- La$_3$PdSn$_3$Ge$_2$ (space group #189), (10$\bar{1}$0) slab, 6.6-Å-thick slab: r2SCAN electronic DOS in a window of about ±0.2 eV centered on the Fermi energy 0.554 states/eV per atom
- ZnZr$_4$In$_5$ (space group #123), lattice fixed to that of MgZr$_4$In$_5$: HSE06 electronic DOS in a window of about ±0.2 eV centered on the Fermi energy 0.453 states/eV per atom
- AgSn (space group I4/m), (100) surface, 5.3 Å film: LDA (remark: doubtful) electronic DOS in a window of about ±0.2 eV centered on the Fermi energy 0.519 states/eV per atom
- BaAu$_2$Si (space group #160): PBEsol+D3(BJ) electronic DOS in a window of about ±0.2 eV centered on the Fermi energy 0.531 states/eV per atom, mean magnitude of the group velocity on the Fermi surface 5.194 10⁵ m/s
- Ta$_4$GaC$_2$As (space group #187), lattice fixed to that of Ta$_4$SnC$_2$As: r2SCAN electronic DOS in a window of about ±0.2 eV centered on the Fermi energy 0.310 states/eV per atom
- LaYPdZn (space group #216): AM05 electronic DOS in a window of about ±0.2 eV centered on the Fermi energy 0.728 states/eV per atom, mean magnitude of the group velocity on the Fermi surface 3.787 10⁵ m/s
- TaTcIrAl (space group #131): LDA (VWN) electronic DOS in a window of about ±0.2 eV centered on the Fermi energy 0.148 states/eV per atom
- D1a TiCu$_4$, (100) slab, 11.6-Å-thick slab: LDA electronic DOS in a window of about ±0.2 eV centered on the Fermi energy 0.580 states/eV per atom
- ZrPtNi$_4$ (space group #216), at a pressure of 7.5 GPa: N12 electronic DOS in a window of about ±0.2 eV centered on the Fermi energy 0.958 states/eV per atom
- SrNi5P2 (space group Immm): PBEsol electronic DOS in a window of about ±0.2 eV centered on the Fermi energy 0.699 states/eV per atom
- Ti$_2$V$_2$Pt (space group #139): GAM electronic DOS in a window of about ±0.2 eV centered on the Fermi energy 1.052 states/eV per atom
- VPt (space group P4/mmm): vdW-DF3-opt1 electronic DOS in a window of about ±0.2 eV centered on the Fermi energy 0.705 states/eV per atom, mean magnitude of the group velocity on the Fermi surface 4.538 10⁵ m/s, isotropically averaged Drude plasma energy 5.690 eV, ħω_p,ab 5.810 eV, intraband plasma energy for polarisation parallel to the c axis 5.442 eV, bulk resistivity × MFP, directional mean 8.324 10⁻¹⁶ Ω m²